DFT results

| Crystal | Symmetry | Method | Remark | Result |
|---|---|---|---|---|
| Zn<sub>2</sub>CaSb<sub>2</sub> | No. 164 | vdW-DF-cx | - | net magnetic moment 0.00 μB per atom |
| Mn<sub>5</sub>TaTi<sub>4</sub> | No. 123 | r2SCAN | - | magnetisation 0.32 T; spin polarisation at Fermi level -69 % |
| AgLuOTe | No. 129 | r2SCAN | - | field gradient Vzz (Ag) -1.03 ×10²¹ V/m²; field gradient's asymmetry (Ag) 0.00; field gradient Vzz (Lu) 23.7 ×10²¹ V/m²; field gradient's asymmetry (Lu) 0.00; quadrupole coupling size (Lu) 1998 MHz; highest NQR line (Lu) 428 MHz |
| La4Ag3Si | P4/mmm | r2SCAN | - | interband ε2 (3 eV) 9.8; interband ε2 (5 eV) 6.2 |
| SnCaBr<sub>4</sub> | No. 12 | rev-vdW-DF2 | - | lowest optical phonon at the zone centre (negative if imaginary) 31.67 cm⁻¹ |
| In<sub>2</sub>Rh<sub>2</sub>Ba | No. 70 | r2SCAN | - | interband ε2 (3 eV) 9.5; interband ε2 (5 eV) 5.5 |
| VTi<sub>3</sub>S<sub>4</sub> | No. 10 | r2SCAN | - | formation energy -1.48 eV per atom |
| PtCo<sub>2</sub>Ni | No. 123 | HISS | - | lowest optical phonon at the zone centre (negative if imaginary) 149.5 cm⁻¹ |
| Cmcm Pd3Te2(010) on P4/nmm CaHBr(001) | - | r²SCAN+rVV10 with HSE06 band edges | this method failed a lab check: a barrier's change between two metals on one substrate | electron barrier 1.95 eV; hole barrier 3.20 eV |
| Sn<sub>8</sub>In<sub>3</sub>Ir<sub>9</sub>K<sub>3</sub> | No. 155 | r2SCAN | - | bulk modulus 45 GPa |
| Zn<sub>2</sub>Pt<sub>5</sub>Pd | No. 55 | r2SCAN | - | mean Bader charge (Pd) -0.04 e; mean Bader charge (Pt) -0.30 e; mean Bader charge (Zn) 0.78 e |
| α-cadmium diphosphide | - | r2SCAN | - | bulk modulus 62 GPa |